Within DFT-r2SCAN, tetragonal AgAlSnTe4 (silver aluminum tin telluride) in I-4, #82 is found to have a cell volume V (14 atoms) of 476.1 Å³ and a volume per atom of 34.01 Å³. Within rVV10, graphite (C) in P63/mmc is found to have a cell volume V (4 atoms) of 35.74 Å³. Cu2AgAl3 in P4/mmm was studied in DFT-PBEsol, where its conventional cell volume equals 84.54 Å³ and its number of formula units Z equals 1. Ba3Pt4Sb4 in Immm was studied in r²SCAN+rVV10, where its unit cell volume equals 593.1 Å³ and its number of atoms in the cell equals 22. orthorhombic K2SnCl4 (potassium tetrachlorostannate(II)) in Cmmm, #65 was studied in r²SCAN+rVV10, where its unit cell volume (14 atoms) equals 475.2 Å³. rock-salt zinc oxide in Fm-3m, #225 was studied in vdW-DF-cx, where its unit-cell volume (Z = 4) equals 78.94 Å³. Within DFT-HSE06, monoclinic AgVF6 (silver vanadium fluoride) in C2/m, #12 is found to have a unit cell volume (16 atoms) of 289.1 Å³. Within PET-MAD-S 1.6+D3(BJ) (machine-learned potential), trigonal PtS2 (platinum disulfide) in P-3m1, #164 (remark: doubtful: it relaxed to a cell whose proportions differ from the given one's by over 8%) is found to have a conventional cell volume of 55.57 Å³ and a number of formula units Z of 1. Within r²SCAN+D4, ZrV2O6F2 in C2/m is found to have a unit-cell volume of 339.2 Å³, a number of formula units Z of 2 and a volume per atom of 15.42 Å³. trigonal NiPtAsI in P3m1, #156 was studied in DFT-PBE, where its cell volume (Z = 1) equals 80.79 Å³. Within optB88-vdW, tetragonal CsRb2TaPo4 in I-42m, #121 is found to have a conventional cell volume (16 atoms) of 744.3 Å³. fergusonite lanthanum niobate in C2/c, #15 was studied in DFT-r2SCAN, where its cell volume equals 335.7 Å³ and its number of formula units Z equals 4. hexagonal Lu2Sc2Si3 (lutetium scandium silicide) in P-6m2, #187 was studied in MACE-MPA-0 (machine-learned potential), where its conventional cell volume (Z = 1) equals 176.2 Å³. trigonal Ga2Al2N3As in P3m1, #156 was studied in PBE+D4, where its cell volume (8 atoms) equals 105.8 Å³. Within r²SCANh, trigonal Zn3HfTi2N6 (zinc hafnium titanium nitride) in P31m, #157 is found to have a conventional cell volume (12 atoms) of 132.6 Å³. Within LDA+SOC, cubic Fr2KYBr6 (francium potassium yttrium bromide) in Fm-3m, #225 is found to have a unit cell volume (40 atoms) of 1478 Å³ and a volume per atom of 36.95 Å³. Within DFT-HSE06, tetragonal Ag2CdGeSe4 in I-4, #82 is found to have a volume of the unit cell (16 atoms) of 427.8 Å³. Within MACE-MPA-0 (machine-learned potential), tetragonal Bi2TiAlO6 (bismuth titanium aluminum oxide) in P4/mmm, #123 is found to have a unit cell volume (10 atoms) of 117.6 Å³ and a volume per atom of 11.76 Å³. trigonal RbLiPdF6 (rubidium lithium palladium fluoride) in P312, #149 was studied in mBEEF, where its unit cell volume (9 atoms) equals 145.5 Å³. Within DFT-HSE06, orthorhombic Pb2SnS3 (lead tin sulfide) in Pmmn, #59 is found to have a unit-cell volume (12 atoms) of 322.4 Å³. NaMg4As3 in R-3m was studied in DFT-PBEsol, where its unit cell volume (hexagonal axes) equals 550.5 Å³ and its number of atoms in the cell equals 24. Fr5I3BrCl in P4mm was studied in r²SCAN+rVV10, where its cell volume V equals 447.4 Å³ and its number of formula units Z equals 1. orthorhombic OsP (osmium phosphide) in Pnma, #62 was studied in SevenNet-0 (machine-learned potential), where its unit cell volume (Z = 4) equals 116.8 Å³ and its volume per atom equals 14.60 Å³. Within DFT (LDA), orthorhombic SnGe2Si5 in Pmm2, #25 is found to have a cell volume V of 176.6 Å³ and a number of atoms in the cell of 8.